Computed values

CsRbSb2O5 (space group No. 1) by DFT (PBEsol) => volume of the conventional unit cell 183.6 Å³, number of formula units Z 1
Y3BiO4SeS (space group No. 38) by MACE-MPA-0 (machine-learned potential) => volume of the conventional unit cell 353.2 Å³, number of formula units Z 2
Sc3C4 (space group No. 87) by DFT (PBEsol) => volume of the conventional unit cell (140 atoms) 1651 Å³
TiSi (space group No. 65) by DFT (r2SCAN) => volume of the conventional unit cell (4 atoms) 57.71 Å³
In4AlGa3As4Sb4 (space group No. 160) by DFT (PBE) => volume of the conventional unit cell (hexagonal axes) 1432 Å³, number of formula units Z 3
Mg6S4SeTe (space group No. 156) by DFT (PBEsol) => volume of the conventional unit cell (12 atoms) 296.4 Å³
Hf8Pd3Cu (space group No. 123) by DFT (r2SCAN) => volume of the conventional unit cell 229.4 Å³, number of atoms in the cell 12, volume per atom 19.12 Å³
Ag2HgGeSeS3 (space group Cm) by r²SCAN+rVV10 => volume of the conventional unit cell (Z = 2) 373.6 Å³
delta-TiH2 (space group Fm-3m) by DFT (PBEsol) => volume of the conventional unit cell (12 atoms) 83.76 Å³
HfPdGe (space group Cmc21) by DFT (r2SCAN) => volume of the conventional unit cell (12 atoms) 209.3 Å³
EuSi2F (space group No. 166) by DFT (r2SCAN) => volume of the conventional unit cell (hexagonal axes, 24 atoms) 470.2 Å³
BiInS3 (space group No. 36) by r²SCAN+D3(BJ) => volume of the conventional unit cell 534.6 Å³, number of atoms in the cell 20
TlInSn2Br6 (space group R3) by r²SCAN+rVV10 => volume of the conventional unit cell (hexagonal axes) 1023 Å³, number of formula units Z 3
calcite-type GaBO3 (space group No. 167) by hybrid DFT (HSE06) => volume of the conventional unit cell (hexagonal axes, Z = 6) 258.0 Å³, volume per atom 8.600 Å³
Cs3Rb2CuSb2 (space group No. 166) by r²SCAN+D3(BJ)-ATM => volume of the conventional unit cell (hexagonal axes, Z = 3) 989.5 Å³
AlLaSn (space group P4/nmm) by MACE-MPA-0 (machine-learned potential) => volume of the conventional unit cell 161.7 Å³, number of atoms in the cell 6
MgTi2O4 (space group I41/a) by r²SCAN+U => volume of the conventional unit cell (Z = 4) 314.4 Å³
cubic perovskite CaNbO3 (space group Pm-3m) by DFT (PBE) => volume of the conventional unit cell (Z = 1) 65.24 Å³
LiAg2Cd (space group Fm-3m) by DFT (PBEsol) => volume of the conventional unit cell (Z = 4) 270.8 Å³
Rb8H3Cl4F (space group No. 166) by r²SCAN+rVV10 => volume of the conventional unit cell (hexagonal axes, 48 atoms) 1434 Å³
hexagonal Gd2O3 by hybrid DFT (HSE06) => volume of the conventional unit cell (Z = 1) 71.10 Å³
tetragonal WB by TM => volume of the conventional unit cell (16 atoms) 165.1 Å³, volume per atom 10.32 Å³
PaSi2 (space group No. 191) by DFT (r2SCAN) => volume of the conventional unit cell 55.32 Å³, number of atoms in the cell 3
Cs2RbBi2Br9 (space group No. 150) by r²SCAN+rVV10 => volume of the conventional unit cell (14 atoms) 525.7 Å³, volume per atom 37.55 Å³